With r²SCAN+U+rVV10, we obtain for HgCuNa2Cl6 (#1) a Cu–Cl nearest-neighbor distance of 2.28 Å, a Hg–Cl nearest-neighbor distance of 2.38 Å and a Na–Cl nearest-neighbor distance of 2.68 Å.
Calculations on ZnCo2Hf (#225) with DFT (r2SCAN) yield a ΔHf of -0.25 eV/atom.
With DFT (r2SCAN), we obtain for La9InGe3S21 (R3) an electron effective mass for density of states calculations of 1.8 m_0, an effective DOS Nc (T = 300 K) of 6e+19 per cm³, an energy separation to the next conduction band of 0.09 eV, a hole mass of 5.3 m_0, a density-of-states mass md* for holes of 6.0 m_0 and a NV (300 K) of 3.7e+20 per cm³.
Calculations on SbO(PO4) (P212121) with DFT (r2SCAN) yield an energy above the hull (EAH) of 13 meV atom⁻¹, an energy of cohesion of 4.80 eV/atom, a density ρ of 4.15 g/cm3 and a heat of formation with spin-orbit effects included of -1.919 eV/atom.